Computed values

| Compound | Symmetry | System | Theory | Magnetization M [μB per atom] |
|---|---|---|---|---|
| MnPbF<sub>6</sub> | P-1 | lattice parameters set to MnSnF<sub>6</sub> values | GGA-PBEsol | 0.00 |
| Pt6FeIr | P-3m1 | on the lattice of Rh6FeIr | BEEF-vdW | 0.58 |
| Sc<sub>4</sub>RhZn | F-43m | - | r²SCAN | 0.00 |
| AgGaSn<sub>2</sub>Bi<sub>4</sub> | R3m | - | r²SCAN+rVV10 | 0.00 |